r2SCAN+rVV10 gives Li₂AgBr₃ (Imm2) a heat of formation of -1.3 eV atom⁻¹.
r2SCAN+U gives Mg₃Fe₂O₇ (Cmc2₁) (temp. 600 K) a frequency below which phonons contribute 50% of κ_L of 79 cm⁻¹ and a frequency below which phonons contribute 90% of κ_L of 355 cm⁻¹.
isotropic Eliashberg theory in r2SCAN predicts that Ti₂MoCu (P4/mmm) (spin-orbit: if heavy) has a superconducting critical temperature T_c from the isotropic Eliashberg equations of 3.6 K.
EAM (force field) gives CoCu₂Pd₆ (Immm) an atomic volume of 14 Å^3/atom.
r2SCAN with HSE06 band edges gives Mg on the Be site (MgBe) in MgBe₂S₃ (Cc) (at (0.5, 0.24, 0.99) on Wyckoff site 4a, growth optimized to form this defect) a defect formation energy of the +1 charge state for E_F at the valence band edge of 0.21 eV, a defect formation energy of the 0 charge state for E_F at the valence band edge of 0.29 eV, a defect formation energy of the -1 charge state for E_F at the valence band edge of 4.96 eV and a defect formation energy of the -2 charge state for E_F at the valence band edge of 9.51 eV.
r2SCAN+U gives CsGaNpBr₆ (P312) a principal EFG component V_zz at the Cs site of -1.70 ×10²¹ V/m², a Cs quadrupolar asymmetry parameter η_Q of 0.00, a Cs NQCC (absolute value) of 0.141 MHz, a maximum cesium nuclear quadrupole resonance (NQR) frequency of 0.030 MHz, a principal EFG component V_zz at the Ga site of 0.41 ×10²¹ V/m² and a Ga quadrupolar asymmetry parameter η_Q of 0.00.
r2SCAN+D3(BJ) gives Bi₂S₂Se (R3̄m) a lattice parameter a of 4.063 Å, a lattice parameter c of 28.41 Å, a density of 6.879 g/cc, an average nearest-neighbor distance ⟨d_NN⟩ of 2.799 Å, a shortest S nearest-neighbour distance of 2.732 Å and a largest S–ligand distance in the first coordination shell of 2.732 Å.
r²SCAN predicts that MnFe5Pt6 (Cmmm) (on the lattice of MnFe5Ni6) (remark: doubtful) has a G_VRH of 193.1 GPa, a VRH-averaged elastic modulus E of 515.2 GPa, a Hill-averaged Poisson ratio of 0.334, an aggregate compressional wave velocity V_P of 6.497 km s⁻¹, a polycrystalline shear wave velocity of 3.243 km s⁻¹ and a Debye temperature Θ_D from the average sound velocity of 482.2 K.
HSE gives TiWC2 (P63/mmc) a bulk modulus calculated with the HSE06 hybrid functional of 350 GPa, a shear modulus calculated with the HSE06 hybrid functional of 264 GPa and a HSE06 Young's modulus of 632 GPa.
r2SCAN+rVV10 predicts that the (110) face of CsVSe₂ (I4̄2d) has a surface energy γ of 0.3 J m⁻².
r2SCAN+rVV10 with HSE06 band edges predicts that the La(0001) (P6₃/mmc)/Ba₃W₂O₉(112̄3) (R3̄c) interface (remark: this method failed a lab check: a barrier's change between two metals on one substrate) has an n-type SBH of 0.419 eV and a p-type SBH of 4.50 eV.
HSE predicts that NiCoAsO₆ (P3̄1c) has a highest Ni on-site moment magnitude within atom-centered spheres of 1.87 μ_B, a highest Co on-site moment magnitude within atom-centered spheres of 0.84 μ_B and a highest O on-site moment magnitude within atom-centered spheres of 0.19 μ_B.
r2SCAN+rVV10 with HSE06 band edges gives an Ag self-interstitial (Agᵢ) in CsAgO (I4/mmm) a ZPL (h⁺ capture at q = -1) of 1.99 eV, a d_FC (hole capture, initial charge state -1) of 0.29 eV, an avg. phonon energy (h⁺ capture at q = -1) of 35 meV, a Huang–Rhys factor S (lower bound, hole capture, q = -1) of 8.4, a classical hole capture barrier from the configuration coordinate diagram (initial charge -1) of 2.49 eV and a PL peak position for radiative hole capture by the -1 charge state of 1.70 eV.
r²SCAN predicts that SnHg₂Zn₃Te₆ (C2) has a DOS near E_F (about ±0.4 eV) of 0.245 states/eV per atom.
r²SCAN gives BaZnGa₂Sn (Imm2) a bulk resistivity times mean free path along the axis where the product is largest of 47.0 ×10⁻¹⁶ Ω m².
r²SCAN gives chalcopyrite silver indium sulfide (I4̄2d) (remark: signs depend on the cell's orientation) an ionic contribution to the Pockels coefficient r41 of -2.25 pm/V and an ionic contribution to the Pockels coefficient r63 of -2.24 pm/V.